{"formula": "CsRb2As2", "sg": "C2/m, monoclinic", "xc": "r²SCAN+rVV10", "E_form [eV/atom]": -0.50}